Calculated properties

| Formula | Symmetry | Theory | Remark | Result |
|---|---|---|---|---|
| ScAlN2 | P4/nmm | HSE | - | cell volume V 79.28 Å³; number of formula units Z 2 |
| Nb2O5 | C2/m | r2SCAN+rVV10 | doubtful: it relaxed to a cell whose proportions differ from the given one's by over 8% | cell volume V 230.2 Å³; number of atoms in the cell 14 |
| wurtzite beryllium monoxide | - | BEEF-vdW | - | cell volume V 28.44 Å³; number of atoms in the cell 4 |
| Ba3BiO | Pm-3m | r²SCAN | - | cell volume V (5 atoms) 161.7 Å³ |
| BiSb3S3Te3 | Pm | rVV10 | - | cell volume V (10 atoms) 308.4 Å³ |
| Y6Al2O | Fm-3m | r²SCAN | - | cell volume V 875.2 Å³; number of formula units Z 4 |
| Mg3Zn5Te8 | Pm | GGA-PBE | - | cell volume V 525.7 Å³; number of atoms in the cell 16 |
| Ti3Ga | I4/mmm | PET-OMat-S (machine-learned potential) | - | cell volume V 131.4 Å³; number of atoms in the cell 8; volume per atom 16.42 Å³ |
| ScCu2Ga | P4/mmm | PET-OMAD-S (machine-learned potential) | - | cell volume V 59.66 Å³; number of atoms in the cell 4 |
| orthorhombic perovskite barium metatitanate | - | r2SCANh | - | cell volume V 129.4 Å³; number of formula units Z 2 |
| Sc3CuGa3 | C2/m | r²SCAN | - | cell volume V (Z = 4) 516.0 Å³ |
| BiAlO3 | R3m | SevenNet-0+D3(BJ) (machine-learned potential) | - | cell volume V (hexagonal axes, Z = 3) 196.7 Å³; volume per atom 13.11 Å³ |
| NiAl3 (nickel trialuminide) | P-6m2 | vdW-DF2 | - | cell volume V (Z = 1) 61.68 Å³ |
| B4NPAs2 | P-4m2 | GGA-PBEsol | - | cell volume V (8 atoms) 88.11 Å³; volume per atom 11.01 Å³ |
| Hf2Ru | P-3m1 | GGA-PBEsol | - | cell volume V 106.9 Å³; number of formula units Z 2; volume per atom 17.82 Å³ |
| Rb2O2 (dirubidium peroxide) | P6_2 | r²SCAN | - | cell volume V 348.0 Å³; number of formula units Z 3 |
| Ca3Ru | R-3m | r²SCAN | - | cell volume V (hexagonal axes) 1836 Å³; number of atoms in the cell 48 |
| Ti3PtB4 | Pmmm | SG4 | - | cell volume V (8 atoms) 80.66 Å³; volume per atom 10.08 Å³ |
| La3Ru4Fe4B6 | Fmm2 | GGA-PBEsol | - | cell volume V (Z = 4) 867.0 Å³; volume per atom 12.75 Å³ |
| SnHg3S4 | P-43m | r²SCAN | - | cell volume V (Z = 1) 222.6 Å³ |
| LaVO4 (lanthanum orthovanadate) | I4_1/a | r2SCAN+D3(BJ)-ATM | - | cell volume V (Z = 4) 320.8 Å³ |
| MgTe (magnesium telluride) | R-3m | rev-vdW-DF2 | - | cell volume V (hexagonal axes, Z = 6) 396.5 Å³ |
| Au3Te6BrCl2 | P1 | GGA-PBEsol | - | cell volume V (12 atoms) 339.4 Å³ |
| In5AsSb4 | I-4 | r2SCAN+D4 | - | cell volume V (20 atoms) 667.5 Å³ |
| NbAg3 | P4/nmm | r²SCAN | - | cell volume V 139.3 Å³; number of formula units Z 2 |
| Cs3Co3FeO8 | P2 | r2SCAN+U | - | cell volume V 286.6 Å³; number of formula units Z 1 |
| Fe7Ni3 | P4/mmm | r²SCAN | - | cell volume V 114.7 Å³; number of formula units Z 1 |
| Pd5Au2Te | I4/mmm | PET-OMAD-S (machine-learned potential) | - | cell volume V 255.7 Å³; number of atoms in the cell 16; volume per atom 15.98 Å³ |
| LiTlAs2O6 | P-3 | r2SCAN+rVV10 | - | cell volume V (Z = 2) 250.0 Å³; volume per atom 12.50 Å³ |
| WS3 (tungsten(VI) sulfide) | Pm-3m | DFT-LDA | - | cell volume V (Z = 1) 97.94 Å³ |
| ordered YI0.5Cl2.5 | Amm2 | r2SCAN+rVV10 | - | cell volume V 535.0 Å³; number of atoms in the cell 16 |
| MgSc2Ga | P4/mmm | DFT-LDA | - | cell volume V (Z = 1) 76.27 Å³ |